DFT results

| formula | space group | method | remark | result |
|---|---|---|---|---|
| Mn₅Si₂ | Ibam | r²SCAN | - | cell volume (Z = 4) 361.2 Å³ |
| Al₇AsCdMn₁₂O₄₈Si₁₁ | P1 | r2SCAN+U | - | cell volume 804.0 Å³; number of atoms in the cell 80 |
| CaCdSe₃Zn | P3m1 | GGA-PBEsol | - | cell volume (Z = 1) 168.3 Å³ |
| B₂O₆S | P2₁/c | r2SCAN+rVV10 | - | cell volume (Z = 4) 378.7 Å³ |
| bcc Nb | - | vdW-DF-cx | - | cell volume (2 atoms) 35.07 Å³ |
| Fe4Co3Pt | Im-3m | EAM (force field) | - | cell volume (16 atoms) 182.6 Å³ |
| Cd₃SSe₂ | Cc | r²SCAN | - | cell volume 663.2 Å³; number of atoms in the cell 24 |
| CW₂ | P-31m | r²SCAN | - | cell volume (Z = 3) 112.7 Å³ |
| BiO₈RbW₂ | P-3m1 | HSE | - | cell volume (12 atoms) 255.2 Å³ |
| MgPPd₅ | P4/mmm | GGA-PBEsol | - | cell volume 103.5 Å³; number of formula units Z 1; volume per atom 14.78 Å³ |
| Ba₂BiO₆Sn | Fm-3m | OFR2 | - | cell volume (40 atoms) 613.5 Å³; volume per atom 15.34 Å³ |
| Cl₃Y | Pmmn | HSE06+D3 | - | cell volume (8 atoms) 231.7 Å³ |
| AuGa₂ | Ibam | r²SCAN | - | cell volume (12 atoms) 214.3 Å³; volume per atom 17.86 Å³ |
| Al₄Co₃ | I4/mmm | r2SCAN+rVV10 | - | cell volume (Z = 2) 174.7 Å³ |
| cubic perovskite PbSnO3 | Pm-3m | r²SCAN | - | cell volume 67.96 Å³; number of atoms in the cell 5 |
| CrLuRh₆ | P4/mmm | r²SCAN | - | cell volume 115.3 Å³; number of formula units Z 1 |
| CrF₆Rb₂Tl | Fm-3m | r2SCAN+U | - | cell volume 736.0 Å³; number of formula units Z 4 |
| AsCoPd | F-43m | HSE | doubtful: a missing or small moment may come from starting with too little spin, or none | cell volume (12 atoms) 173.9 Å³; volume per atom 14.49 Å³ |
| Li2Ba3UO6 | C2/m | r2SCAN+U | - | cell volume 447.8 Å³; number of atoms in the cell 24; volume per atom 18.66 Å³ |
| AuPt | Imma | RPBE | - | cell volume 275.6 Å³; number of formula units Z 8 |
| LaPt2Ge2 | I4/mmm | HSE | - | cell volume (10 atoms) 195.5 Å³ |
| Heusler MnRh₂Sn | - | HSE | - | cell volume (16 atoms) 245.2 Å³ |
| AsGa₃InP₃ | R3m | GGA-PBEsol | - | cell volume (hexagonal axes) 528.7 Å³; number of formula units Z 3; volume per atom 22.03 Å³ |
| CsNaBe2Cl6 | C2/c | r2SCAN+rVV10 | - | cell volume (40 atoms) 985.6 Å³ |
| Ni2In-type CoGeMn | - | LDA | - | cell volume 68.23 Å³; number of atoms in the cell 6; volume per atom 11.37 Å³ |
| AlPbPt | Imma | PET-OMat-S (machine-learned potential) | - | cell volume 240.7 Å³; number of formula units Z 4 |
| MgSiAs2 | Pna21 | r2SCAN+D3(BJ) | - | cell volume 370.1 Å³; number of atoms in the cell 16 |
| Cd₄Hg₃Se₃Te₄ | R3m | Stillinger-Weber (force field) | - | cell volume (hexagonal axes, 42 atoms) 1307 Å³ |
| AsB₃Ga₂InSb₅ | Pmm2 | PET-OMAD-S (machine-learned potential) | - | cell volume 271.7 Å³; number of formula units Z 1 |
| AlCuPtZr | F-43m | SOGGA11 | - | cell volume 259.9 Å³; number of formula units Z 4 |
| NbSi₄Ta₂Zr | Pmmm | GGA-PBEsol | - | cell volume 127.3 Å³; number of atoms in the cell 8 |
| Ca(SCN)₂·4H₂O | P3₂21 | r2SCAN+rVV10 | - | cell volume 664.6 Å³; number of formula units Z 3; volume per atom 11.66 Å³ |